[r2SCAN] MnIrPtAu (Pmmm), on the lattice of TiIrPtAu: mean distance to the nearest neighbour = 2.742 Å, mean distance from the Mn site to its 12 nearest neighbours = 2.787 Å
[r2SCAN] calcium metavanadate (C2/c): highest polar longitudinal frequency = 1042 cm-1
[r2SCAN+rVV10] Na2ZnGe2Se6 (I4/mcm): gap slope with pressure = -102 meV/GPa, theoretical gap slope with log volume = 2.18 eV, theoretical least direct gap slope with log volume = 2.05 eV, hydrostatic bulk modulus = 21.3 GPa
[r2SCAN] tetragonal barium lead oxide (I4/mcm), under biaxial strain of +2% in the (100) plane (remark: without LO-TO splitting): highest zone-center phonon = 589 cm-1
[PET-OMAD-S (machine-learned potential)] MgZrCu4 (F-43m): formation energy = -0.17 eV/atom
[r2SCAN] PuFeH5 (Immm): states at Fermi level with spin-orbit coupling = 0.48 per eV per atom
[r2SCAN] CoIr3 (P4/mmm): unscreened plasma energy of free electrons = 7.44 eV, least unscreened plasma energy over polarisations = 6.60 eV, plasmonic quality −ε1/ε2 at 633 nm = 0.63, sunlight absorbed by an opaque piece = 23 %, daylight through a 10 nm film = 10 %, width of hyperbolic range = 0.00 eV
[r2SCAN] ErCo3Si2 (Imma): reflectance (450 nm) = 42 %, reflectance (550 nm) = 47 %, reflectance (633 nm) = 53 %, reflectance (650 nm) = 53 %
[r2SCAN with HSE06 band edges] magnesium carbodiimide (R-3m), S on the N site, growth conditions giving the lowest defect formation energy: formation energy with Fermi level at valence band top (charge +1) = 1.97 eV, formation energy with Fermi level at valence band top (charge 0) = 4.78 eV, formation energy with Fermi level at valence band top (charge -1) = 7.97 eV, formation energy with Fermi level at valence band top (charge -2) = 12.14 eV, formation energy with Fermi level at valence band top (charge -3) = 17.19 eV
[r2SCAN] Sc5SnBi4 (I4/m), (110) facet, 13.2 Å thick layer: density of states within about 0.2 eV of the Fermi level = 0.380 states/eV per atom
[r2SCAN] Ba4CeIr2O12 (R-3m), (0001) surface: surface energy = 0.50 J/m2
[r2SCAN+rVV10 shifted to the HSE06 gap] K2AcScTe4 (P2/m): refractive index at long wavelengths = 2.50, electronic permittivity = 6.24, refractive index at 589 nm = 2.89, birefringence at long wavelengths = 0.197, birefringence at 589 nm = 0.412, onset of direct absorption at 1 per μm = 2.41 eV
[HSE06] ordered BeGe0.5Si0.5As2 (Ama2): formation energy = -0.25 eV/atom
[HSE06] Li2InNpO6 (R3): theoretical band gap = 2.84 eV
[r2SCAN shifted to the HSE06 gap] Pr3NS3 (Pnma): refractive index at 589 nm (along a) = 2.75, refractive index at 589 nm (along b) = 2.75, refractive index at 589 nm (along c) = 2.74
[r2SCAN] CaAg3Ga2 (Cmmm): field gradient Vzz (Ca) = 1.94 ×10²¹ V/m², field gradient's asymmetry (Ca) = 0.06, quadrupole coupling size (Ca) = 1.91 MHz, highest NQR line (Ca) = 0.409 MHz, field gradient Vzz (Ga) = -3.14 ×10²¹ V/m², field gradient's asymmetry (Ga) = 0.21
[PBEsol] dipotassium peroxide (P6_3/mmc): theoretical band gap = 2.22 eV
[r2SCAN] Mn2Pd4Pt3 (C2/m): states at the Fermi level per eV per atom of its element (Mn 3d) = 0.17, states at the Fermi level per eV per atom of its element (Pd 4d) = 0.95, states at the Fermi level per eV per atom of its element (Pt 5d) = 1.10
[r2SCAN] Sr2CuTiS5 (Cmc2_1): density = 3.84 g/cm³
[HSE06] aluminium arsenide, O on the As site adjacent to an As vacancy (remark: the host may rearrange around O_As–v_As(-1); O_As–v_As(-2) can rearrange into a lower defect; O_As–v_As can rearrange into a lower defect; at or just beyond a band edge in HSE06): transition level above valence band (-1/-2) = 2.19 eV, transition level below conduction band (-1/-2) = -0.10 eV
[r2SCAN+rVV10] Pm-3n Nb3Pt(110) on Pnma NiSi(111), fit 2: work of separation = 4.71 J/m², shortest distance across = 2.49 Å, contact potential = -0.397 eV
[r2SCAN] ordered W0.25Mo0.75 (P4/mmm): elastic constant (C11) = 511 GPa, elastic constant (C12) = 175 GPa, elastic constant (C13) = 171 GPa, elastic constant (C33) = 514 GPa, elastic constant (C44) = 115 GPa, elastic constant (C66) = 116 GPa
[PBEsol] ilmenite-type zinc tin trioxide (R-3), under biaxial strain of +3% in the (0001) plane (remark: doubtful): mean electronic relative permittivity = 5.166, long-wavelength refractive index (mean over directions) = 2.273
[r2SCAN] BaLaPd8B2 (P6/mmm): mean Bader basin volume (Ba) = 23.9 Å³, mean Bader basin volume (La) = 19.9 Å³, mean Bader basin volume (Pd) = 18.1 Å³, mean Bader basin volume (B) = 7.3 Å³
[HSE06] Li2AgPuBr8 (P-1): theoretical band gap = 0.88 eV
[r2SCAN] Sr(BH4)2 (Pbcn): mean on site force constant (Sr) = 79 N/m, mean on site force constant (B) = 507 N/m, mean on site force constant (H) = 142 N/m
[r2SCAN with HSE06 band edges] orthorhombic barium silicide (Pnma), interstitial H, growth conditions giving the lowest defect formation energy (remark: further charges may be stable): formation energy with Fermi level in mid gap = 1.16 eV
[r2SCAN+rVV10] NaH2I3 (Cmc2_1): mean Bader charge (Na) = 0.86 e, mean Bader charge (H) = -0.02 e, mean Bader charge (I) = -0.27 e
[r2SCAN+D3(BJ)] GaAl4P5 (I-4): mean electronic relative permittivity = 7.702, long-wavelength refractive index (mean over directions) = 2.775
[r2SCAN] o-hafnium(IV) oxide (Pca2_1), F on the O site adjacent to Zr on the Hf site: transition level above valence band (+1/0) = 4.49 eV
[r2SCAN+rVV10] tetragonal BaTiO3(100)/cubic Ge(100) stack: shortest distance across = 1.97 Å, interface dipole = -0.35 eV
[r2SCAN] GdRuSi (P4/nmm), (100) facet, 4.2 Å thick layer: density of states within about 0.2 eV of the Fermi level = 0.906 states/eV per atom, spin polarisation near the Fermi level = 6.56 %, largest spin moment on one atom = 6.899 μB